DFT results

rhombohedral BiFeO3 (R3c) / r2SCAN+U / cell volume V (hexagonal axes) 375.6 Å³ / number of atoms in the cell 30
BaMg2F6 (P4/mmm) / r2SCAN meta-GGA / cell volume V 128.2 Å³ / number of atoms in the cell 9
BiNbC2 (P63mc) / DFT-LDA / cell volume V (8 atoms) 148.5 Å³ / volume per atom 18.57 Å³
WMo (Cmmm) / LAK / cell volume V (4 atoms) 65.00 Å³